First-principles data

HSE06 run on WCo8 [I4/mmm] finished: DOS near EF (about ±0.2 eV) = 0.370 states/eV per atom, degree of spin polarisation around EF = 7.64 %, maximum local spin moment = 2.148 μB
HSE06 run on Nb₂RhAu₂ [Immm, orthorhombic], (110) facet, 9.3 Å film finished: DOS near EF (about ±0.2 eV) = 0.590 states/eV per atom
r²SCAN run on RuPtNiSi₃ [R3m, rhombohedral] finished: DOS near EF (about ±0.2 eV) = 0.583 states/eV per atom
MS0 run on 1T-ZrTe2 [P-3m1], +3% uniaxial strain along [1-100] finished: DOS near EF (about ±0.2 eV) = 0.223 states/eV per atom, mean Fermi speed = 3.814 10⁵ m/s
HISS run on WIr3, (100) film, about 9 Å thick ({0001} on the underlying hexagonal axes), with Co for the outermost Ir finished: DOS near EF (about ±0.2 eV) = 0.350 states/eV per atom, degree of spin polarisation around EF = -6.56 %, maximum local spin moment = 2.039 μB
PBEsol run on EuPd₅ [P6/mmm, hexagonal], +0.5% biaxial strain in the (0001) plane finished: DOS near EF (about ±0.2 eV) = 2.691 states/eV per atom, degree of spin polarisation around EF = 67.37 %, maximum local spin moment = 6.408 μB, strain energy per atom = 0.485 meV atom⁻¹, average in-plane normal stress (+ tensile, − compressive) = 1.105 GPa
PBEsol run on Co₂FeAl₄ [I4mm, tetragonal] finished: DOS near EF (about ±0.2 eV) = 0.514 states/eV per atom, degree of spin polarisation around EF = -13.42 %, Hill shear modulus = 46.65 GPa, Hill Young's modulus EH = 124.5 GPa, maximum local spin moment = 1.996 μB, Hill-averaged Poisson ratio = 0.335
PBEsol run on NbNi₂Cu [P4/mmm, tetragonal] finished: DOS near EF (about ±0.2 eV) = 1.059 states/eV per atom, mean Fermi speed = 2.684 10⁵ m/s
PBEsol+SOC run on Cu₈SnGe [P422, tetragonal], +1% uniaxial strain along [110], other dimensions held finished: DOS near EF (about ±0.2 eV) = 0.277 states/eV per atom, strain energy per atom = 0.780 meV atom⁻¹, axial stress under uniaxial loading (tensile positive) = 1.791 GPa
r²SCAN+SOC run on Zr₄CN₃ [Pm, monoclinic], on the lattice of Nb4CN3 finished: DOS near EF (about ±0.2 eV) = 0.301 states/eV per atom
LAK run on Co₂N (dicobalt nitride) [Pnnm, orthorhombic], +3.6% shear strain between [010] and [100] finished: DOS near EF (about ±0.2 eV) = 0.750 states/eV per atom
r²SCAN run on Ta₅Nb₄Pt, (110) film, about 9 Å thick ({110} on the underlying cubic axes), with Hf for the outermost Nb finished: DOS near EF (about ±0.2 eV) = 1.192 states/eV per atom
HSE06 run on B19 MoPt, -1.5% biaxial strain in the (001) plane finished: DOS near EF (about ±0.2 eV) = 0.380 states/eV per atom, mean Fermi speed = 6.145 10⁵ m/s
PBEsol run on KAu₃Sn₃ [Pmmn, orthorhombic], (100) facet, 9.3 Å film (remark: doubtful: the k-mesh, or the interpolation on it, may be too coarse) finished: DOS near EF (about ±0.2 eV) = 0.299 states/eV per atom
PBEsol+SOC run on Sr2RuZnO6 [I4/m] finished: DOS near EF (about ±0.2 eV) = 0.434 states/eV per atom, maximum local spin moment = 1.228 μB, maximum absolute site-resolved orbital moment m_orb = 0.058 μB
PBEsol run on CaCuO₂ [Cmcm, orthorhombic] finished: DOS near EF (about ±0.2 eV) = 0.172 states/eV per atom
HSE06 run on Ti₃NbCN₃ [P4/mmm, tetragonal], on the lattice of Ti3HfCN3 finished: DOS near EF (about ±0.2 eV) = 0.294 states/eV per atom
LDA run on Heusler TiFe2Sn [Fm-3m] finished: DOS near EF (about ±0.2 eV) = 0.261 states/eV per atom, mean Fermi speed = 1.661 10⁵ m/s, Hill shear modulus = 119.1 GPa, Hill Young's modulus EH = 303.1 GPa, single-crystal elastic constant C11 = 382.0 GPa, single-crystal elastic constant C12 = 142.4 GPa
LDA run on Nb2WRuC4 [P3m1] finished: DOS near EF (about ±0.2 eV) = 0.433 states/eV per atom
r²SCAN run on Mg2Ni2Si3 [C2/m], at 8 GPa finished: DOS near EF (about ±0.2 eV) = 0.265 states/eV per atom
PBEsol run on LaPt₃Al₂ [P6/mmm, hexagonal] finished: DOS near EF (about ±0.2 eV) = 0.344 states/eV per atom, orientationally averaged unscreened plasma frequency = 5.571 eV, ħω_p,ab = 3.656 eV, ħω_p,c = 8.147 eV, orientationally averaged ρλ figure of merit = 13.04 10⁻¹⁶ Ω m², product of resistivity and electron mean free path in the ab plane = 26.03 10⁻¹⁶ Ω m²
LDA (VWN) run on LaPtGa [P6₃/mmc, hexagonal] finished: DOS near EF (about ±0.2 eV) = 0.754 states/eV per atom
r²SCAN run on Pt₂CoNiAl₆ [Pm, monoclinic], +4.5% biaxial strain in the (001) plane finished: DOS near EF (about ±0.2 eV) = 0.304 states/eV per atom, strain energy per atom = 50.74 meV atom⁻¹, average in-plane normal stress (+ tensile, − compressive) = 11.53 GPa
LDA run on RuPdSb [F-43m] finished: DOS near EF (about ±0.2 eV) = 0.577 states/eV per atom, mean Fermi speed = 5.230 10⁵ m/s